Ti3CdC2 (P63/mmc) by r2SCAN → r2SCAN λ⟨ω²⟩ with spin-orbit correction where applied 376 meV², logarithmically averaged phonon energy ħω_log 29.0 meV